Calculated properties

V2Ti4Sr5KN12 (P4mm, tetragonal) | r²SCAN | volume of the unit cell (Z = 1) 343.4 Å³ | volume per atom 14.31 Å³
CrWN2 (chromium tungsten nitride) (P-3m1, trigonal) | MACE-MPA-0 (machine-learned potential) | conventional cell volume 147.9 Å³ | number of atoms in the cell 16
LiZr4N5 (lithium zirconium nitride) (I4/m, tetragonal) | r²SCAN | volume of the unit cell 233.6 Å³ | number of atoms in the cell 20 | volume per atom 11.68 Å³
Ba2Au6InGe (barium gold indium germanide) (C2/m, monoclinic) | r²SCAN | unit cell volume (20 atoms) 517.6 Å³
Li2KBP2 (I4/mmm, tetragonal) | PBEsol | cell volume 239.7 Å³ | number of atoms in the cell 12
BaPbHf2O6 (barium lead hafnium oxide) (Pmm2, orthorhombic) | MACE-MPA-0 (machine-learned potential) | unit cell volume (Z = 1) 147.6 Å³ | volume per atom 14.76 Å³
intermetallic LiNi2Sn (Fm-3m, cubic) | vdW-DF-cx | unit cell volume (Z = 4) 214.8 Å³ | volume per atom 13.42 Å³
tantalum monosulfide (P63/mmc, hexagonal) | SevenNet-0 (machine-learned potential) | volume of the unit cell 61.76 Å³ | number of atoms in the cell 4